Computed values

* CsGaSe2 [C2/c, monoclinic], substitutional Cl on the Se site (ClSe), 1 in 16: sX-LDA theoretical widest gap near the Fermi level 1.320 eV, theoretical gap between filled and empty levels 1.026 eV, net spin moment of the cell 1 μB, largest spin moment on one atom 0.276 μB
* RbKHgTe [F-43m]: HSE06 hybrid DFT theoretical widest gap near the Fermi level 2.457 eV, theoretical gap between filled and empty levels 2.457 eV
* Mg3CdZn4S8 [P3m1, trigonal], neutral Cd-on-Zn antisite defect (CdZn) (site 4 of 4), 64-atom cell: HSE06 hybrid DFT theoretical widest gap near the Fermi level 2.894 eV, theoretical gap between filled and empty levels 2.894 eV
* θ-Al2O3 [C2/m, monoclinic], substitutional H on the O site (HO) (site 2 of 3), 1 in 36: r²SCAN+D3(BJ)-ATM (remark: doubtful: a missing or small moment may come from starting with too little spin, or none) theoretical widest gap near the Fermi level 4.981 eV, theoretical gap between filled and empty levels 0.000 eV [lab value: undoped Al2O3 (θ, C2/m): band gap 7.4 eV]